Computed values

formula, space group, theory, result
Mg2MnF6, P42/mnm, r2SCAN+U, site-projected magnetic moment of Mn 4.25 Bohr magnetons
Tl2GaCrF6, Pmmn, r2SCAN+U, site-projected magnetic moment of Cr 2.39 Bohr magnetons
TiV3Fe4, P4/mmm, r2SCAN meta-GGA, site-projected magnetic moment of Ti -0.80 Bohr magnetons
CrSbSe3 (chromium antimony triselenide), P21/m, r2SCAN+rVV10, site-projected magnetic moment of Cr 3.02 Bohr magnetons
Cu3NiO6, Cmmm, r2SCAN+U, site-projected magnetic moment of Ni -1.31 Bohr magnetons
ScWFe4, F-43m, r2SCAN meta-GGA, site-projected magnetic moment of Sc -0.34 Bohr magnetons; site-projected magnetic moment of W -0.73 Bohr magnetons; site-projected magnetic moment of Fe 2.44 Bohr magnetons
AgCrF6, P-1, r2SCAN+U+rVV10, site-projected magnetic moment of Ag -0.57 Bohr magnetons; site-projected magnetic moment of Cr 1.58 Bohr magnetons
Li3CeY2Se6, C2/m, r2SCAN meta-GGA, site-projected magnetic moment of Ce 1.01 Bohr magnetons
Tl2Pu2Cl7, Cmmm, r2SCAN+rVV10, site-projected magnetic moment of Pu 5.13 Bohr magnetons
K2CuCl4·2H2O, P42/mnm, r2SCAN+U, site-projected magnetic moment of Cu 0.70 Bohr magnetons
Mg30ZnVO32, P4/mmm, r2SCAN+U, site-projected magnetic moment of V 2.23 Bohr magnetons
Ba3Y2ReO9, P-3m1, r2SCAN meta-GGA, site-projected magnetic moment of Re 0.44 Bohr magnetons